Simulation summary

With PBE against the same mixture, we obtain for CuLuTe<sub>2</sub> (P3m1, trigonal) (compare: mixture) a formation energy from competing phases (GGA-PBE) of 36 meV atom⁻¹.